KPtSi (Pnma), wavelength: 633, thickness: 10 | PBEsol | lowest of the three principal plasma energies: 0.95 eV | second-largest principal plasma energy ħω_p as a fraction of the largest: 0.21 | R at 633 nm: 42 % | plasmonic quality factor −ε1/ε2 at 633 nm: 0.00 | L* value: 62 | CIELAB red–green component: 14
MoAl2 (P4/mmm), +1.5% biaxial strain in the (001) plane | PBE | lowest q = 0 optical phonon frequency ν_opt (minus sign if imaginary): 154.9 1/cm